Computed values

Cu<sub>2</sub>SrPF<sub>8</sub> (P-1, triclinic) | r2SCAN | near-Fermi-level density of states (DOS, window half-width ≈ 0.4 eV): 0.309 states/eV per atom